{"formula": "Cd2SiO4", "sg": "Fd-3m", "xc": "r2SCAN meta-GGA", "magnetic moment per formula unit [μB]": 0.00}
{"formula": "KBiMnCl6", "sg": "P-31c", "xc": "r2SCAN+U+rVV10", "total magnetic moment [μB/formula unit]": 5.00}
{"formula": "ε-iron monosilicide", "sg": "P2_13", "xc": "AM05", "magnetic moment [μB/formula unit]": 0.00}
{"formula": "KU(BO3)2", "sg": "R-3", "xc": "r2SCAN+U", "magnetic moment [μB/formula unit]": 1.0}
{"formula": "Mn2Fe4SiGe", "sg": "P4/mmm", "xc": "optB88-vdW", "remark": "another spin order may be lower", "magnetic moment per formula unit [μB]": 6.00}
{"formula": "Nd2PbO (neodymium lead oxide)", "sg": "P4/nmm", "xc": "HSE06 hybrid DFT", "remark": "4f moments left out", "net moment [μB/formula unit]": 0.00}
{"formula": "Ta3Si (tantalum silicide)", "sg": "P4_2/n", "xc": "r2SCAN meta-GGA", "magnetic moment [μB/formula unit]": 0.00}
{"formula": "MnFeRuSi (manganese iron ruthenium silicide)", "sg": "F-43m", "xc": "r2SCAN meta-GGA", "total magnetic moment per formula unit [μB]": 0.00}
{"formula": "MoFe2InN (molybdenum iron indium nitride)", "sg": "P4/mmm", "xc": "r2SCAN+rVV10", "remark": "another spin order may be lower", "total magnetic moment [μB per formula unit]": 4.09}
{"formula": "SrGdAu2Sb2", "sg": "P63/mmc", "xc": "r2SCAN+rVV10", "remark": "the magnetic order is undecided", "magnetic moment [μB per formula unit]": 0.00}
{"formula": "Au-Hg compound AuHg", "sg": "P6_3/mmc", "xc": "r2SCAN meta-GGA", "magnetic moment per formula unit [μB]": 0.00}
{"formula": "Ag2SiSe2S", "sg": "Cmc2_1", "xc": "r2SCAN+rVV10", "total magnetic moment per formula unit [μB]": 0.00}
{"formula": "Ba8As2Se5", "sg": "I4/mmm", "xc": "HSE06+D3", "total spin moment per formula unit [μB]": 0.00}
{"formula": "Y-Co-Ir-Au compound Y2CoIr2Au", "sg": "C2/m", "xc": "HSE06 hybrid DFT", "remark": "another spin order may be lower", "total spin moment per formula unit [μB]": 2.10}
{"formula": "vanadium(III) fluoride", "sg": "Imma", "xc": "r2SCAN+U+rVV10", "total magnetic moment [μB/formula unit]": 0.00}
{"formula": "CsIn2Te4 (cesium indium telluride)", "sg": "C2/m", "xc": "r2SCAN+rVV10", "net magnetic moment [μB per formula unit]": 0.00}